Simulation summary

BaFe2Nb4O14 (P-1)
functional: r2SCAN+U
electron occupation of the 5p subshell per barium atom: 5.9
normalized first moment of the occupied Ba 5p projected density of states about the VBM: -10.78 eV
electron occupation of the 3d subshell per iron atom: 5.6
normalized first moment of the occupied Fe 3d projected density of states about the VBM: -5.48 eV
electron occupation of the 4d subshell per niobium atom: 2.6
normalized first moment of the occupied Nb 4d projected density of states about the VBM: -3.28 eV

C10H10N2O2S (Cc)
functional: r2SCAN+rVV10
electron occupation of the 2p subshell per nitrogen atom: 3.7
normalized first moment of the occupied N 2p projected density of states about the VBM: -5.17 eV
electron occupation of the 3p subshell per sulfur atom: 3.8
normalized first moment of the occupied S 3p projected density of states about the VBM: -3.00 eV

CsLiPuBr5 (C2/c)
functional: r2SCAN+U
electron occupation of the 5p subshell per cesium atom: 6.0
normalized first moment of the occupied Cs 5p projected density of states about the VBM: -7.26 eV
electron occupation of the 6d subshell per plutonium atom: 1.8
electron occupation of the 5f subshell per plutonium atom: 5.2
normalized first moment of the occupied Pu 5f projected density of states about the VBM: -0.66 eV
electron occupation of the 4p subshell per bromine atom: 5.5

C8H20CdI4N2 (P2/c)
functional: r2SCAN+rVV10
electron occupation of the 2p subshell per nitrogen atom: 2.4
normalized first moment of the occupied N 2p projected density of states about the VBM: -6.85 eV
electron occupation of the 1s subshell per hydrogen atom: 0.6
normalized first moment of the occupied H 1s projected density of states about the VBM: -5.99 eV
electron occupation of the 4d subshell per cadmium atom: 10
normalized first moment of the occupied Cd 4d projected density of states about the VBM: -7.49 eV

Rb7EuFe6O2(PO4)8 (P-1)
functional: r2SCAN+U
electron occupation of the 4p subshell per rubidium atom: 6.0
normalized first moment of the occupied Rb 4p projected density of states about the VBM: -9.28 eV
electron occupation of the 5d subshell per europium atom: 1.2
normalized first moment of the occupied Eu 5d projected density of states about the VBM: -3.76 eV
electron occupation of the 4f subshell per europium atom: 6.2
normalized first moment of the occupied Eu 4f projected density of states about the VBM: -1.02 eV

Ba7Bi3O2 (I4/mmm)
functional: r2SCAN+rVV10
electron occupation of the 2p subshell per oxygen atom: 5.3
DOS-weighted average of E − EF over occupied O 2p states: -4.35 eV

C20H39N5O7 (P1)
functional: r2SCAN+rVV10
electron occupation of the 2p subshell per nitrogen atom: 3.3
normalized first moment of the occupied N 2p projected density of states about the VBM: -5.17 eV

BaMgAg2Au (Imm2)
functional: r²SCAN
electron occupation of the 5p subshell per barium atom: 6.0
DOS-weighted average of E − EF over occupied Ba 5p states: -13.88 eV
electron occupation of the 4d subshell per silver atom: 9.9
DOS-weighted average of E − EF over occupied Ag 4d states: -4.91 eV
electron occupation of the 5d subshell per gold atom: 9.8
DOS-weighted average of E − EF over occupied Au 5d states: -4.69 eV

Sc6AgAl5 (Cmmm)
functional: r²SCAN
electron occupation of the 3d subshell per scandium atom: 1.9
DOS-weighted average of E − EF over occupied Sc 3d states: -1.77 eV
electron occupation of the 4d subshell per silver atom: 9.7
DOS-weighted average of E − EF over occupied Ag 4d states: -5.25 eV
electron occupation of the 3p subshell per aluminum atom: 2.5
DOS-weighted average of E − EF over occupied Al 3p states: -2.52 eV

Ba2ZnGe2 (C2/m)
functional: r²SCAN
electron occupation of the 4p subshell per germanium atom: 3.8
DOS-weighted average of E − EF over occupied Ge 4p states: -2.04 eV

ZrTaPd4 (Cmmm)
functional: r²SCAN
electron occupation of the 4d subshell per zirconium atom: 2.9
DOS-weighted average of E − EF over occupied Zr 4d states: -2.81 eV
electron occupation of the 5d subshell per tantalum atom: 3.7
DOS-weighted average of E − EF over occupied Ta 5d states: -2.72 eV
electron occupation of the 4d subshell per palladium atom: 9.2
DOS-weighted average of E − EF over occupied Pd 4d states: -3.40 eV

Ti5Cu (P-62m)
functional: r²SCAN
electron occupation of the 3d subshell per titanium atom: 3.0
DOS-weighted average of E − EF over occupied Ti 3d states: -1.28 eV
electron occupation of the 3d subshell per copper atom: 9.6
DOS-weighted average of E − EF over occupied Cu 3d states: -3.22 eV